DFT (LDA) gives Ga$_3$NSb$_2$ (space group P3m1, No. 156) a unit-cell volume (6 atoms) of 134.1 Å³ and a volume per atom of 22.35 Å³. DFT (r2SCAN) gives Zn$_6$Ag$_3$Pd (space group P2$_1$/m, No. 11) a cell volume V of 299.2 Å³, a number of atoms in the cell of 20 and a volume per atom of 14.96 Å³. r²SCAN+rVV10 predicts that MoWO$_6$ (space group P2$_1$, No. 4) has a cell volume of 203.0 Å³ and a number of formula units Z of 2. PET-OMat-S (machine-learned potential) gives ScMo2AlIn3 (space group Fmm2) a unit cell volume of 545.3 Å³, a number of atoms in the cell of 28 and a volume per atom of 19.48 Å³. PET-MAD-S 1.6 (machine-learned potential) predicts that rock-salt gallium monophosphide (space group Fm-3m, No. 225) has a unit cell volume of 133.5 Å³, a number of formula units Z of 4 and a volume per atom of 16.69 Å³. r²SCAN+rVV10 gives Sn$_4$Zn$_3$MgAs$_8$ (space group P1, No. 1) a unit cell volume of 408.8 Å³ and a number of atoms in the cell of 16. GFN1-xTB (tight binding) predicts that SnGeSi4N8 (space group Pm) has a cell volume (14 atoms) of 165.0 Å³. DFT (r2SCAN) predicts that ZnCaF$_4$ (space group P2$_1$/c, No. 14) has a unit cell volume (12 atoms) of 148.6 Å³. PET-OMat-S (machine-learned potential) predicts that Ga$_4$CuMn$_5$ (space group P4/mmm, No. 123) has a unit cell volume of 134.0 Å³ and a number of atoms in the cell of 10. DFT (r2SCAN) predicts that Ba2AuSn16 (space group R-3m) has a cell volume V (hexagonal axes) of 4187 Å³ and a number of atoms in the cell of 114. DFT (PBEsol) predicts that Cu$_2$RhAu (space group P4/mmm, No. 123) has a unit cell volume of 53.25 Å³, a number of atoms in the cell of 4 and a volume per atom of 13.31 Å³. PBE+D3(BJ) gives Al$_2$Se$_2$Te (space group R3m, No. 160) a unit cell volume (hexagonal axes, Z = 3) of 340.9 Å³. DFT (r2SCAN) gives Zn$_7$Cd$_8$NbSi$_{16}$P$_{32}$ (space group C2, No. 5) a unit cell volume (Z = 2) of 2583 Å³. DFT (r2SCAN) predicts that Cs3RbPb5Po(CO3)4F4 (space group R3m) has a conventional cell volume (hexagonal axes, 180 atoms) of 3496 Å³ and a volume per atom of 19.42 Å³. DFT (r2SCAN) predicts that Sm3Au3Sb4 (space group I-43d) has a unit cell volume of 999.6 Å³, a number of atoms in the cell of 40 and a volume per atom of 24.99 Å³. DFT (r2SCAN) predicts that CuAu$_2$FrTe$_2$ (space group C2/m, No. 12) has a conventional cell volume (Z = 2) of 424.4 Å³ and a volume per atom of 35.37 Å³. rVV10 predicts that C2H6Hg2O6S2 (space group C2/c) has a cell volume (72 atoms) of 911.8 Å³ and a volume per atom of 12.66 Å³. HSE12 gives AuLu$_3$O$_6$ (space group P-1, No. 2) a cell volume V of 128.7 Å³ and a number of atoms in the cell of 10. DFT (r2SCAN) gives V2Co21B6 (space group Fm-3m) a cell volume V (116 atoms) of 1114 Å³. PET-OMat-S (machine-learned potential) gives Cr3TlB4 (space group Pmmm) a unit cell volume (Z = 1) of 82.20 Å³. DFT (PBE) predicts that TiCaCs$_2$Se$_4$ (space group Fddd, No. 70) has a unit cell volume (Z = 8) of 2640 Å³ and a volume per atom of 41.25 Å³. DFT (PBEsol) predicts that Zr2TaRh (space group P4/mmm) has a volume of the conventional unit cell of 73.55 Å³, a number of atoms in the cell of 4 and a volume per atom of 18.39 Å³. DFT (r2SCAN) gives PdTcS$_3$O$_{12}$ (space group R-3, No. 148) a volume of the conventional unit cell (hexagonal axes, 102 atoms) of 1369 Å³. DFT (PBEsol) predicts that WNb$_3$Ta$_4$ (space group P4/mmm, No. 123) has a volume of the unit cell (Z = 1) of 138.4 Å³ and a volume per atom of 17.29 Å³. DFT (r2SCAN) gives W$_2$Nb$_2$CN$_3$ (space group Pmm2, No. 25) a cell volume V of 85.08 Å³ and a number of atoms in the cell of 8. SevenNet-0 (machine-learned potential) predicts that caesium arsenate (space group P6$_3$, No. 173) has a unit cell volume of 498.5 Å³ and a number of formula units Z of 2. DFT (r2SCAN) gives PdLi (space group P-6m2, No. 187) a volume of the unit cell of 27.44 Å³ and a number of formula units Z of 1. r²SCAN0 gives double perovskite barium lutetium tantalate a cell volume V (Z = 4) of 583.2 Å³. DFT (PBEsol) gives MgZnSe2 (space group P4/mmm) a unit cell volume (4 atoms) of 77.09 Å³. DFT (LDA) predicts that AlGa$_3$PAs$_3$ (space group Amm2, No. 38) has a volume of the unit cell of 345.5 Å³ and a number of formula units Z of 2. DFT (r2SCAN) predicts that Sr3MoN4 (space group Pmn21) has a conventional cell volume (16 atoms) of 308.3 Å³. DFT (r2SCAN) predicts that TaPbSe2 (space group P63/mmc) has a unit cell volume (Z = 2) of 196.3 Å³.